| Formula | Symmetry | Functional | Remark | Result |
|---|---|---|---|---|
| MgFe6Ga6 | Immm | r2SCAN meta-GGA | - | cell volume per atom 14.0 Å3/atom |
| VTiHf2O8 | No. 71 | GGA-PBEsol | - | cell volume per atom 11.2 Å3/atom |
| ordered Ba1.5Sr0.5NF | No. 8 | r²SCAN + spin-orbit coupling | The undoped crystal's own electrons and holes change the coefficient by 10 μV/K or more up to 10¹⁸ per cm³ at 900 K, and the second set's often at heavier doping and lower temperature too. Those values hang on the gap, and on giving electrons and holes the same relaxation time. r2SCAN usually makes a gap too narrow. HSE06 gives these bands a gap of 2.14 eV; The holes are so heavy that they may hop rather than move in bands, which the calculation assumes | intrinsic thermopower at 900 K -800 uV/K |
| γ2-Zn3Au | - | r2SCAN meta-GGA | - | ħω_p (intraband, unscreened) 4.73 eV; lowest plasmon energy 12.38 eV; −Re(ε)/Im(ε) at a wavelength of 633 nm 0.18; αs (opaque sample) 31 %; T_vis of a 10 nm film 11 %; ⟨ε2^inter⟩ (800–2500 nm) 44 |
| AuLa5Ge3 | No. 189 | r2SCAN meta-GGA | - | total spin magnetic moment with spin-orbit coupling 1.61 μB per formula unit |
| V2Mn2BaO8 | No. 142 | r²SCAN+U | - | √⟨u_c²⟩ of Ba at 298 K 0.118 Å; rms displacement of Ba perpendicular to c at 298 K 0.093 Å; √⟨u_c²⟩ of Mn at 298 K 0.078 Å; rms displacement of Mn perpendicular to c at 298 K 0.085 Å; √⟨u_c²⟩ of V at 298 K 0.078 Å; rms displacement of V perpendicular to c at 298 K 0.075 Å |
| Li7Ge2 | No. 65 | r2SCAN meta-GGA | - | C_abs/V of a small sphere in water (400–700 nm) 15 μm²/μm³; C_abs/V of a small sphere in water (700–1350 nm) 4.6 μm²/μm³ |
| ordered BaZnSe1.5S0.5 | No. 6 | PBEsol+D3(BJ) | - | theoretical Eg 1.92 eV |
| GaYb2PO6 | No. 87 | r2SCAN meta-GGA | - | principal component of the electric field gradient at the gallium site 1.66 ×10²¹ V/m²; Ga-site field-gradient asymmetry parameter 0.00; abs(CQ) for Ga 6.85 MHz; highest zero-field quadrupole resonance frequency of the Ga nuclei 3.42 MHz; principal component of the electric field gradient at the phosphorus site 0.58 ×10²¹ V/m²; P-site field-gradient asymmetry parameter 0.00 |
| tetragonal zirconia-structured HfO2(101)–V(110) interface | - | r²SCAN+rVV10 | this method failed a lab check: a work of adhesion's change between two substrates | work of separation (WoS) 2.55 J/m2; adhesion work (no more than twice the surface energy of the metal) 2.55 J/m2; wetting angle 97.3 deg |
| BaGa2Al2 | I4/mmm | r2SCAN meta-GGA | - | number of electrons in occupied 5p states per Ba atom 5.9; EF-referenced center of mass of the occupied Ba 5p partial DOS -13.73 eV; number of electrons in occupied 4s states per Ga atom 1.1; EF-referenced center of mass of the occupied Ga 4s partial DOS -6.83 eV; number of electrons in occupied 4p states per Ga atom 2.6; EF-referenced center of mass of the occupied Ga 4p partial DOS -2.99 eV |
| Zr7Sr2O16 | No. 148 | r²SCAN0 | - | magnetic moment 0.00 μB per atom |
| WMg3N4 | No. 31 | r2SCAN meta-GGA | - | G 61.9 GPa; modulus of elasticity in tension 160 GPa; transverse contraction ratio 0.29; crystal density 5.05 g/cm3; bulk modulus B 127 GPa; universal elastic anisotropy index 0.18 |
| Cu2IrCa2 | No. 15 | r2SCAN meta-GGA | - | DOS at EF with SOC 0.42 per eV per atom; SOC-corrected cohesive energy 3.88 eV per atom |
| ZnHg5S2Te4 | No. 156 | r2SCAN meta-GGA | - | theoretical Eg 0.00 eV |
| C9H18S2Te | P21 | HSE06 hybrid DFT | - | theoretical direct gap Eg^dir 4.16 eV; bandgap calculated with spin–orbit coupling (SOC) 4.10 eV; theoretical minimum vertical band gap in the presence of SOC 4.12 eV |